Computed values

Ca₂ZnBi₂ [Ibam, No. 72] by r2SCAN+rVV10 → V/N 29.5 A^3/atom
La₄As₃S [Cmmm, No. 65] by r2SCAN+rVV10 (remark: metallic, and in good metals electrons carry most of the heat) → PBEsol Wiedemann-Franz electronic thermal conductivity κ_el at 300 K 30 W/m-K, Pugh's ratio B/G 1.67, longitudinal wave speed c_L 4.78 km/s, transverse elastic wave velocity v_t 2.76 km/s, average sound speed v_avg 3.06 km/s, θ_Debye 299 K, glass limit of κ_lat 0.62 W/m-K
anatase titanium(IV) oxide [I4₁/amd, No. 141], V_{Ti} defect by r²SCAN (remark: the host may rearrange around v_Ti(0)) → (0/4-) defect level above the top of the valence band 1.07 eV
TlU3O9 [Cmmm] by r2SCAN+U → energy above hull (E_hull) 36 meV per atom, theoretical density 7.55 g/cm³
TiPd₈Ge₂ [C2/m, No. 12] by r²SCAN → plasma frequency ω_p 2.99 eV, v_F,rms 3.88 ×10⁵ m/s, resistivity–mean free path product (ρλ) 23.5 ×10⁻¹⁶ Ω m², lowest free-carrier plasma energy 2.16 eV, highest plasma frequency ω_p in any direction 3.54 eV, best-axis ρλ 17.6 ×10⁻¹⁶ Ω m²
Cs4Y3PaS8 [R-3m] by r2SCAN+rVV10 → size of the spin moment per protactinium atom with spin-orbit interaction included 0.92 μ_B
SrCa3Te2S2 [Cmmm], -0.75% biaxial strain in the (001) plane by r²SCAN → lowest zone-center optical phonon frequency (negative if imaginary) 39.90 cm^-1, direction-averaged optical dielectric constant 5.194, long-wavelength refractive index n_∞ averaged over polarisation directions 2.279
ZrTiRh [P4/nmm] by r²SCAN → plasma frequency ω_p 3.45 eV, v_F,rms 3.68 ×10⁵ m/s, resistivity–mean free path product (ρλ) 16.6 ×10⁻¹⁶ Ω m², lowest free-carrier plasma energy 2.55 eV, highest plasma frequency ω_p in any direction 3.82 eV, best-axis ρλ 13.6 ×10⁻¹⁶ Ω m²
Mn₃Sc₃S₈ [C2/m, No. 12] by r²SCAN → V/N 20.7 A^3/atom
HfZrPt [Fmmm, No. 69] by r²SCAN → hafnium 5d occupation number per atom 3.0, centre of gravity of the occupied Hf 5d states with respect to the Fermi energy -1.95 eV, zirconium 4d occupation number per atom 3.1, centre of gravity of the occupied Zr 4d states with respect to the Fermi energy -1.61 eV, platinum 5d occupation number per atom 8.8, centre of gravity of the occupied Pt 5d states with respect to the Fermi energy -4.29 eV
SrSnF₆ [Fm3̄m, No. 225], Al_{Sn} defect, growth conditions giving the lowest defect formation energy by r2SCAN with HSE06 band edges (remark: further charges may be stable) → formation energy at the VBM for charge state +1 1.28 eV, formation energy at the VBM for charge state -1 4.82 eV
NbRu₂Ir (001) surface [P4/mmm, No. 123], 2 Ru termination above NbIr by r²SCAN → WF 4.53 eV
Rb2I2Br3Cl [R3m] by PET-MAD-S 1.6 (machine-learned potential) → K_0 11 GPa
HgSc2Se4 [Fd-3m] by r2SCAN+rVV10 → energy above hull (E_hull) 11 meV per atom, energy of cohesion 4.33 eV atom⁻¹, theoretical density 5.66 g/cm³, ΔH_f (incl. SOC) -1.475 eV atom⁻¹
CaAuBi [P6₃mc, No. 186] by r2SCAN+rVV10 → elastic stiffness C11 108 GPa, elastic stiffness C12 68.6 GPa, elastic stiffness C13 32.6 GPa, elastic stiffness C33 79.2 GPa, elastic stiffness C44 34.0 GPa
cubic CuAu₃ (100)/orthorhombic BaSiO₃ (001) interface by r2SCAN+rVV10 with HSE06 band edges (remark: this method failed a lab check: a barrier's change between two metals on one substrate) → Φ_Bn 3.14 eV, Φ_Bp 3.32 eV
strontium pyrotantalate [Cmcm, No. 63], under +2.25% shear between [100] and [001] by evGW0@r2SCAN → calculated direct band gap 5.020 eV; vs observed: unstrained Sr2Ta2O7 (Cmcm): band gap 4.6 eV (powder)
barium lithium orthosilicate [I4̄2m, No. 121] by GGA-PBEsol → heat of formation -2.67 eV atom⁻¹
SrMg₂As₂ [P3̄m1, No. 164], Si_{As} defect by the study of a defect (r2SCAN+rVV10, against HSE06's band edges, with one trapped carrier's self-interaction removed) → E_f(defect) at E_F = (E_V + E_C)/2 for the most favorable chemical potentials 0.70 eV
Mg2CoNiGe2 [Ibam] by r²SCAN → average atomic basin volume of magnesium from Bader analysis 6.2 Å³, average atomic basin volume of cobalt from Bader analysis 14.2 Å³, average atomic basin volume of nickel from Bader analysis 14.4 Å³, average atomic basin volume of germanium from Bader analysis 26.0 Å³
Ag5AuZn6 [Immm] by r²SCAN → volume-normalised absorption cross-section of a small spherical particle in water over 400–700 nm 22 μm²/μm³, volume-normalised absorption cross-section of a small spherical particle in water over 700–1350 nm 0.64 μm²/μm³
La₂Zn₃Al [Fmmm, No. 69] by r²SCAN → B 54.2 GPa
monolayer Sb₂Te₃ stacked on monolayer SnS by HSE06 with r2SCAN's spin-orbit shift → calculated band gap of SnS 2.13 eV, calculated band gap of Sb₂Te₃ 0.718 eV
BaAuIn [P6̄m2, No. 187] by SG4 → heat of formation -0.54 eV atom⁻¹